First-principles data

Tl<sub>2</sub>H<sub>2</sub>I<sub>3</sub>Br (Fmm2, orthorhombic)
functional: PBEsol
direction-averaged optical dielectric constant: 5.687
long-wavelength index of refraction (isotropic average): 2.385

Mo<sub>2</sub>TaO<sub>8</sub> (P-3m1, trigonal)
functional: LAK
reflectance R at λ = 589 nm: 5.237 %
index of refraction at 589 nm: 1.560
extinction coefficient k at 589 nm: 0.175
index of refraction at 193 nm: 1.990
extinction coefficient k at 193 nm: 1.107